InGaSSe, 2D slab, bilayer, parallel stacking, Se over In by PET-OMat-S+D3(BJ) (machine-learned potential) → interlayer binding energy Eb of the two sheets 0.294 J/m^2
GaSe, 2D slab, two monolayers stacked with a 180° twist, selenium above gallium by r2SCAN+D3(BJ) → interlayer binding energy Eb of the two sheets 0.253 J/m^2
SnSe2, sheet, two layers, parallel, Se over Se by DFT (LDA) → interlayer binding energy Eb of the two sheets 0.086 J/m^2
MoSSe, sheet, two layers, turned 180°, S over Se by rev-vdW-DF2 → interlayer binding energy Eb of the two sheets 0.239 J/m^2
MoTe2, 2D slab, 2L, θ = 180°, Te atop Te by DFT (LDA) → interlayer binding energy Eb of the two sheets 0.086 J/m^2
MoSe2, 2D slab, bilayer, parallel stacking, Se over Mo by DFT (LDA) → interlayer binding energy Eb of the two sheets 0.235 J/m^2
HfS2, 2D slab, two monolayers in the same orientation, sulfur above sulfur by DFT (LDA) → interlayer binding energy Eb of the two sheets 0.100 J/m^2
BiSbTe3, 2D slab, 2L, θ = 180°, Te atop Te by PBE+D3(BJ) → interlayer binding energy Eb of the two sheets 0.231 J/m^2
GeC, sheet, two layers, parallel, C over C by GFN1-xTB (tight binding) → interlayer binding energy Eb of the two sheets 0.147 J/m^2
WSSe, 2D slab, parallel-stacked bilayer with S in the hollow position by PET-OMat-S+D3(BJ) (machine-learned potential) → interlayer binding energy Eb of the two sheets 0.532 J/m^2
InGaTe2, 2D slab, double layer, 180° relative rotation, Te facing a hollow of the other layer by SevenNet-l3i5+D3(BJ) (machine-learned potential) → interlayer binding energy Eb of the two sheets 0.300 J/m^2
Bi2Se3, 2D slab, two monolayers stacked with a 180° twist, selenium above bismuth by PBE+D3 → interlayer binding energy Eb of the two sheets 0.319 J/m^2
Bi2Te3, sheet, two layers, parallel, Te over a deeper Te by DFT (LDA) → interlayer binding energy Eb of the two sheets 0.300 J/m^2
ZrSSe, 2D slab, two monolayers stacked with a 180° twist, sulfur above selenium by DFT (LDA) → interlayer binding energy Eb of the two sheets 0.116 J/m^2
InGaSe2, 2D slab, bilayer, parallel stacking, Se over In by SevenNet-0+D3(BJ) (machine-learned potential) → interlayer binding energy Eb of the two sheets 0.292 J/m^2
WSTe, 2D slab, two monolayers stacked with a 180° twist, sulfur above tellurium by DFT (LDA) → interlayer binding energy Eb of the two sheets 0.097 J/m^2